DFT results

Compound  Space group  Theory  Result
Al4GaO12Y3  R3  SevenNet-l3i5 (machine-learned potential)  volume of the unit cell (hexagonal axes, Z = 3) 619.8 Å³
CuRu3Y2  R-3m  r²SCAN  volume of the unit cell (hexagonal axes) 311.9 Å³; number of formula units Z 3
CoMgSn2  Cmcm  r²SCAN  volume of the unit cell (Z = 4) 305.0 Å³; volume per atom 19.06 Å³
MgCd4SSe4  Imm2  PET-MAD-S 1.6+D3(BJ) (machine-learned potential)  volume of the unit cell 541.3 Å³; number of formula units Z 2
CoAg2  Fm-3m  SevenNet-0 (machine-learned potential)  volume of the unit cell (12 atoms) 221.3 Å³
Ti3TaFe  C2/m  r²SCAN  volume of the unit cell (20 atoms) 314.4 Å³
Mo2NiRu  I4/mmm  HSE  volume of the unit cell (8 atoms) 108.2 Å³
C10H2F3  Amm2  r²SCAN  volume of the unit cell 284.7 Å³; number of atoms in the cell 30
A15 Nb3Te  -  GGA-PBEsol  volume of the unit cell (8 atoms) 142.4 Å³
Mn4Al4Si3  I4/mmm  r²SCAN  volume of the unit cell 268.0 Å³; number of formula units Z 2; volume per atom 12.18 Å³
Ga2Al3N5  R3m  MACE-MPA-0 (machine-learned potential)  volume of the unit cell (hexagonal axes) 331.7 Å³; number of formula units Z 3
O8PbTeTl2  P2/m  r²SCAN  volume of the unit cell (Z = 1) 164.4 Å³; volume per atom 13.70 Å³
Al2GaIn2Sb5  Imm2  PET-OMat-S (machine-learned potential)  volume of the unit cell 651.2 Å³; number of formula units Z 2
ordered Hf0.25Ti0.75O2  P2/m  PET-MAD-S 1.6 (machine-learned potential)  volume of the unit cell 131.1 Å³; number of atoms in the cell 12
Bi4SY5  I4/m  PET-OMAD-S (machine-learned potential)  volume of the unit cell (20 atoms) 565.2 Å³
Mn4P2U  P42/mnm  PET-OMat-S (machine-learned potential)  volume of the unit cell (14 atoms) 181.2 Å³; volume per atom 12.95 Å³
ordered PbS0.5Te0.5  P4/mmm  PBE+U  volume of the unit cell (4 atoms) 126.0 Å³; volume per atom 31.49 Å³
B19 IrW  Pmma  r²SCAN  volume of the unit cell 59.48 Å³; number of atoms in the cell 4; volume per atom 14.87 Å³
GaAl2As3  I-4m2  GFN1-xTB (tight binding)  volume of the unit cell (Z = 2) 269.2 Å³
Al3C3Hf2W4  C2/c  r²SCAN  volume of the unit cell 669.6 Å³; number of atoms in the cell 48
ordered Sn0.5Ge0.5  I212121  PET-OMat-S (machine-learned potential)  volume of the unit cell (16 atoms) 479.7 Å³; volume per atom 29.98 Å³
orthorhombic CaZrO3  Pnma  HSE  volume of the unit cell 257.0 Å³; number of atoms in the cell 20
CO8Si3  Cmmm  GGA-PBEsol  volume of the unit cell (24 atoms) 180.0 Å³
Cl6CsRuSr  P312  r2SCAN+rVV10  volume of the unit cell (Z = 1) 306.5 Å³; volume per atom 34.06 Å³
CuFe2Ni8  C2/m  r²SCAN  volume of the unit cell 238.0 Å³; number of formula units Z 2
As2In3P  Pmm2  N12  volume of the unit cell 323.8 Å³; number of formula units Z 2
Zn3HgTe4  R3m  GGA-PBEsol  volume of the unit cell (hexagonal axes) 709.5 Å³; number of formula units Z 3
AgI2Rb  P-3m1  PET-MAD-S 1.6 (machine-learned potential)  volume of the unit cell (4 atoms) 148.7 Å³; volume per atom 37.18 Å³
BaAl2TiO6  R32  rigid-ion Morse (force field)  volume of the unit cell (hexagonal axes) 335.8 Å³; number of atoms in the cell 30
O5SrTi2  Pmmn  r²SCAN  volume of the unit cell (16 atoms) 219.2 Å³
ErIr4Mg  F-43m  GGA-PBEsol  volume of the unit cell 402.6 Å³; number of formula units Z 4; volume per atom 16.77 Å³
CH4NaO7P2Sm  P21/c  r2SCAN+rVV10  volume of the unit cell (64 atoms) 660.5 Å³